{"formula": "MnCaSiO₄", "sg": "Pnma", "case": "at 600 K", "xc": "r2SCAN+U", "median mean free path of heat-carrying phonons [nm]": 14, "median group velocity of heat-carrying phonons [km/s]": 3.4, "median lifetime of the phonons responsible for heat conduction [ps]": 3.6}